According to r2SCAN, Hf2TiAuN (#123) has a Fermi-level density of states of 0.40 per eV per atom.